Crystal & Symmetry & Case & Method & Cell volume per atom [Å^3/atom] \\
\hline
Al$_{4}$CoFe$_{3}$ & P4/mmm & under 2 GPa pressure & PBEsol & 11 \\
Pb$_{2}$CaTeO$_{6}$ & C2/m & - & PET-OMat-S (machine-learned potential) & 15 \\